DFT results

When Na3Li(SO4)2·6H2O [R3c] is calculated with r²SCAN+D3, the calculated least direct gap is 6.02 eV. When Pr5Bi3 [P63/mcm] is calculated with r²SCAN+rVV10, the resistivity times mean free path along worst axis is 40.4 ×10⁻¹⁶ Ω m². We ran r2SCAN on KCaPO4 [Pnma] and found that its volume is 12.9 Å³/atom. We ran r²SCAN + spin-orbit coupling on electrons in Ta2O5 [Pmmn] and found that its Seebeck coefficient at 600 K (doping 1e+18 per cm³) is -629 μV/K, its Seebeck coefficient at 600 K (doping 1e+19 per cm³) is -432 μV/K, its Seebeck coefficient at 600 K (doping 1e+20 per cm³) is -242 μV/K and its Seebeck coefficient at 600 K (doping 1e+21 per cm³) is -94 μV/K. We ran r2SCAN on Sc6FeCo [I4/mmm] and found that its mean Bader basin volume (Sc) is 18.4 Å³, its mean Bader basin volume (Fe) is 27.2 Å³ and its mean Bader basin volume (Co) is 26.7 Å³. When F substituting for O in alpha-Zn2V2O7 [C2/c] (Wyckoff site 8f, x = 0.22, y = 0.42, z = 0.11) is calculated with r²SCAN with HSE06 band edges, the unpaired electrons (charge +1) is 0.00 and the unpaired electrons (charge 0) is 1. When NaYP2O7 [P21] is calculated with r2SCAN, the elastic constant (C11) is 108 GPa, the elastic constant (C12) is 31.9 GPa, the elastic constant (C13) is 32.0 GPa, the elastic constant (C22) is 57.5 GPa, the elastic constant (C23) is 2.6 GPa and the elastic constant (C33) is 78.9 GPa. When a Li interstitial defect in bismite (Bi2O3) (growth conditions giving the lowest defect formation energy) is calculated with r²SCAN with HSE06 band edges (remark: further charges may be stable), the formation energy with Fermi level in mid gap is 0.50 eV. When InGa3O6 [Cm] is calculated with r2SCAN, the electrons per atom (filled shells, In 5s) is 0.5, the band centre from the valence band top (filled shells, In 5s) is -4.59 eV, the electrons per atom (filled shells, In 5p) is 0.7, the band centre from the valence band top (filled shells, In 5p) is -2.88 eV, the electrons per atom (filled shells, Ga 4s) is 0.5 and the band centre from the valence band top (filled shells, Ga 4s) is -5.72 eV. When Gd2Si2O7 [P21/c] is calculated with r2SCAN, the elastic constant (C46) is 15.0 GPa. When holes in MgZrPt2Sb2 [I-42d] is calculated with HSE06 + spin-orbit coupling, the Seebeck coefficient at 900 K (doping 1e+18 per cm³) is 204 μV/K, the Seebeck coefficient at 900 K (doping 1e+19 per cm³) is 338 μV/K, the Seebeck coefficient at 900 K (doping 1e+20 per cm³) is 193 μV/K and the Seebeck coefficient at 900 K (doping 1e+21 per cm³) is 78 μV/K. When the 119Sn Mössbauer spectrum of LaAuSn2 [P21/m] is calculated with r2SCAN, the mean isomer shift against CaSnO3 or SnO2 is 2.04 mm/s. When Ag2CdGeTe2Se2 [Fmm2] is calculated with r²SCAN+rVV10, the mean Bader charge (Ag) is 0.23 e, the mean Bader charge (Cd) is 0.71 e, the mean Bader charge (Ge) is 0.75 e, the mean Bader charge (Te) is -0.33 e and the mean Bader charge (Se) is -0.62 e. When Nd on Sn's site in TiSnO3 [P21/m] is calculated with HSE06 (remark: further charges may be stable; 4f levels left out), the transition level above valence band (+1/0) is 2.36 eV and the transition level below conduction band (+1/0) is 0.73 eV. When Ti6ON2 [P-31m] is calculated with r²SCAN+rVV10, the density is 5.02 g/cm³, the energy above competing phases is 15 meV/atom, the cohesive energy is 6.33 eV/atom and the states at Fermi level is 0.68 per eV per atom. When SrWF5 [C2/c] is calculated with r²SCAN+U, the volume is 17.7 Å³/atom.